DFT results

* Mg2CoCu3 (space group R-3m): PET-OMat-S (machine-learned potential) conventional cell volume (hexagonal axes, 18 atoms) 252.2 Å³
* HgZnSTe (space group R3m): DFT (r2SCAN) conventional cell volume (hexagonal axes) 653.0 Å³, number of formula units Z 6
* wurtzite-stannite copper cadmium germanium sulfide: PBE0 conventional cell volume 321.6 Å³, number of formula units Z 2
* L10 AuCu: PET-OMAD-S (machine-learned potential) conventional cell volume 28.37 Å³, number of formula units Z 1